Calculations on Zn₈PdZr₃ (space group R3m) with r²SCAN yield an energy above hull of 21 meV/atom, a cohesive energy of 3.12 eV/atom, a states at Fermi level of 0.33 per eV per atom, an unenhanced Sommerfeld coefficient of 9.2 mJ/(mol K²) and a density of 7.91 g/cm³.

Calculations on IrCoTi₂ (space group P4/mmm) with r²SCAN yield an energy above hull of 14 meV/atom, a cohesive energy of 6.02 eV/atom, a states at Fermi level of 0.58 per eV per atom, an unenhanced Sommerfeld coefficient of 5.48 mJ/(mol K²), a density of 10.1 g/cm³ and a formation energy with spin-orbit coupling of -0.720 eV/atom.